Computed values

Calculations on AgTl3Rb3Cl8 (C2/m, No. 12) with r2SCAN+rVV10 yield a magnetization M of 0.00 μB per atom.
With DFT-r2SCAN, we obtain for Co2MgAsP (Cm, No. 8) a formation energy from the elements of -0.38 eV per atom.
Calculations on electrons in LaGaTiO5 (C2/c) with r2SCAN with spin–orbit coupling yield a maximum PF/τ at 300 K of 20 ×10¹⁰ W/(m K² s), a maximum PF/τ at 600 K of 41 ×10¹⁰ W/(m K² s) and a maximum PF/τ at 900 K of 50 ×10¹⁰ W/(m K² s).
With r2SCAN+U, we obtain for V2MnBaO8 (P-3, No. 147) an avg. spin mag. moment per Mn (own + induced) of 3 μB.
Calculations on Sc2C (P-3m1) with DFT (LDA) yield a volume per atom of 17.1 Å3/atom.
With r2SCAN with spin–orbit coupling, we obtain for Ga4HgAs4S (R3m, No. 160) (remark: The undoped crystal's own electrons and holes change the coefficient by 10 μV/K or more up to 10¹⁸ per cm³ at 900 K, and the second set's often at heavier doping and lower temperature too. Those values hang on the gap, and on giving electrons and holes the same relaxation time. r2SCAN usually makes a gap too narrow. HSE06 gives these bands a gap of 1.01 eV) an intrinsic a-axis conductivity per unit relaxation time (σa/τ) at T = 300 K of 8e-06 ×10¹⁸ per Ω m s, an intrinsic a-axis conductivity per unit relaxation time (σa/τ) at T = 600 K of 0.0077 ×10¹⁸ per Ω m s, an intrinsic a-axis conductivity per unit relaxation time (σa/τ) at T = 900 K of 0.098 ×10¹⁸ per Ω m s, an undoped electrical conductivity over relaxation time along the c axis at 300 K of 6.1e-06 ×10¹⁸ per Ω m s, an undoped electrical conductivity over relaxation time along the c axis at 600 K of 0.0065 ×10¹⁸ per Ω m s and an undoped electrical conductivity over relaxation time along the c axis at 900 K of 0.087 ×10¹⁸ per Ω m s.
With DFT-r2SCAN, we obtain for V2YbGdO8 (I-4m2, No. 119) a per-atom electron population of the occupied Gd(5d) states of 1.1, an occupied Gd 5d band center relative to the valence band maximum of -2.61 eV, a per-atom electron population of the occupied Gd(4f) states of 7.1, an occupied Gd 4f band center relative to the valence band maximum of -1.78 eV, a per-atom electron population of the occupied Yb(5d) states of 1.1 and an occupied Yb 5d band center relative to the valence band maximum of -2.71 eV.
With SCAN, we obtain for TiAlAgSe4 (I-4, No. 82) a calculated smallest valence-to-conduction band gap at the same k-point of 1.587 eV.
Calculations on Cs2CaThTe4 (P2/m) (at 300 K) with r2SCAN+rVV10 yield a frequency at 50% cumulative lattice thermal conductivity of 32 1/cm and a frequency at 90% cumulative lattice thermal conductivity of 71 1/cm.
With DFT-r2SCAN, we obtain for In2BeO4 (Pnma, No. 62) a formation energy from the elements of -2.12 eV per atom.
Calculations on NaAuO2 (Cmcm) with r2SCAN+D4 yield a calculated smallest valence-to-conduction band gap at the same k-point of 1.965 eV.
With r2SCAN with HSE06's shift, we obtain for Ge39P5Te56 glass (remark: a learned potential made the glass) a refractive index n at λ = 1550 nm of 4.774.
With DFT-r2SCAN, we obtain for MgAs2 (I4122, No. 98) a most intense Raman peak of 214 1/cm, a percent area of the most intense Raman band of 39, an absolute Raman scattering efficiency of the strongest line of 12000 ×10⁻⁹ per cm per sr, a combined scattering efficiency of all Raman-active modes of 31000 ×10⁻⁹ per cm per sr and a mean ε∞ of 9.33.
Calculations on IrRhFe6 (P4/mmm, No. 123) with DFT-r2SCAN yield a local magnetic moment on Rh of 0.99 μB and a local magnetic moment on Ir of 0.82 μB.
With DFT-r2SCAN, we obtain for CsCl-type RuAl a bulk modulus B of 223 GPa. In the lab, it shows a bulk modulus of 208 GPa.
Calculations on CuIr2La2 (C2/c, No. 15) with DFT-r2SCAN yield a Drude plasma energy ħΩ_p of 2.79 eV, an RMS Fermi velocity of 3.32 ×10⁵ m/s, a ρ0λ product of 22.4 ×10⁻¹⁶ Ω m², a smallest intraband plasma frequency of 2.48 eV, a plasma frequency along the direction where it is highest of 3.13 eV and a ρλ product along the best axis of 18.9 ×10⁻¹⁶ Ω m².
Calculations on ThCdK2Te2S2 (P2/m, No. 10) with DFT-r2SCAN (remark: doubtful: the cell and its end members may not have kept one structure) yield an enthalpy of mixing ΔH_mix from the P2/m end members K2CdThTe4 and K2CdThS4 of -7.060 meV per atom.
Calculations on MnSrPF (P4/nmm, No. 129) (at 300 K) with DFT-r2SCAN yield a median mean free path (MFP) of heat-conducting phonons of 32 nm, a thermal-conductivity-weighted median phonon group velocity of 2.5 km s⁻¹ and a median phonon scattering time for heat-carrying modes of 11 ps.
Calculations on MAX-phase AlTi2N with DFT-HSE06 yield a volume per atom of 12.9 Å3/atom.
Calculations on SnPd4Sc2Ge (P4/mmm, No. 123) with DFT-PBEsol yield a bulk modulus B of 145 GPa.
Calculations on Pb2ZrTiO6 (P4mm) with DFT-r2SCAN yield an electron Fröhlich coupling constant α of 3.32, a large-polaron binding energy Ep (electrons) of 187.1 meV, a Fröhlich αh of 2.13, a binding energy of the large hole polaron of 118.5 meV, a m_pol* (large hole polaron) of 0.924 m_e and an ε∞ (polaron model input) of 5.78.
With DFT-HSE06, we obtain for Cu2AuLa3 (P4/mmm, No. 123) (on the lattice of La3AuZn2) a calculated band gap of 0.00 eV.
Calculations on In2CaBa2As4 (C2/m, No. 12) with r2SCAN with spin–orbit coupling (remark: The undoped crystal's own electrons and holes change the coefficient by 10 μV/K or more up to 10¹⁹ per cm³ at 600 K and up to 10¹⁹ at 900 K, and the second set's often at heavier doping and lower temperature too. Those values, of which some even have their sign reversed, hang on the gap, and on giving electrons and holes the same relaxation time. r2SCAN usually makes a gap too narrow. HSE06 gives these bands a gap of 0.76 eV) yield an intrinsic electrical conductivity in the most conductive direction divided by the relaxation time at 300 K of 0.00041 ×10¹⁸ per Ω m s, an intrinsic electrical conductivity in the most conductive direction divided by the relaxation time at 600 K of 0.12 ×10¹⁸ per Ω m s, an intrinsic electrical conductivity in the most conductive direction divided by the relaxation time at 900 K of 1.0 ×10¹⁸ per Ω m s, a relaxation-time-normalized conductivity at 300 K (undoped, second-highest principal value) of 0.00033 ×10¹⁸ per Ω m s, a relaxation-time-normalized conductivity at 600 K (undoped, second-highest principal value) of 0.091 ×10¹⁸ per Ω m s and a relaxation-time-normalized conductivity at 900 K (undoped, second-highest principal value) of 0.71 ×10¹⁸ per Ω m s.
With DFT-r2SCAN, we obtain for WZn2O4 (C2/c, No. 15) a me* of 0.75 m_e.